{"compound": "BiSeCl", "space_group": "C2/m", "method": "r2SCAN, of the electrons alone", "birefringence": 0.674, "refractive index": 2.562}